Computed values

At the HSE06 + spin-orbit coupling level, the GaAs0.375P0.1875Sb0.4375/Zn0.4375Cd0.1875Mg0.375Se heterojunction, pseudomorphic on InP(110) shows a hole barrier from the first layer into the second of 1.656 eV, a theoretical first layer's gap of 0.730 eV and a theoretical second layer's gap of 2.404 eV.
At the r²SCAN+U level, GaIn2MnO6 [#187] shows a formation energy of -2.01 eV per atom.